Within r2SCAN, rhombohedral Ru<sub>3</sub>CoY<sub>2</sub> (space group #166) is found to have an electronic DOS at the Fermi energy of 0.66 per eV per atom.
orthorhombic Rh<sub>2</sub>LaAs (space group #63) was studied in r2SCAN, where its K<sub>0</sub> equals 137 GPa.
swedenborgite Be<sub>4</sub>NaSbO<sub>7</sub> was studied in r2SCAN, where its elastic constant C<sub>11</sub> equals 378 GPa, its elastic constant C<sub>12</sub> equals 117 GPa, its elastic constant C<sub>13</sub> equals 102 GPa, its elastic constant C<sub>33</sub> equals 393 GPa and its elastic constant C<sub>44</sub> equals 115 GPa.
Within r2SCAN, hexagonal InY<sub>2</sub> (space group #189) is found to have a net magnetic moment μ of 0.50 μB/atom.